First-principles data

* TaZr3BN3 [Cmcm, orthorhombic], dilute Cu impurity: DFT-r2SCAN ΔH_sol(Cu) 0.63 eV, Cu dissolution enthalpy under solute-saturated conditions 0.63 eV, misfit volume of Cu 7.7 Å^3, change in heat of solution ΔH_sol on going from the elemental reference to saturation 0.00 eV
* Zr16Si4C5N15 [P3m1, trigonal], dilute Cu impurity: DFT-r2SCAN ΔH_sol(Cu) 0.29 eV, Cu dissolution enthalpy under solute-saturated conditions 0.48 eV, misfit volume of Cu 0.2 Å^3, change in heat of solution ΔH_sol on going from the elemental reference to saturation 0.19 eV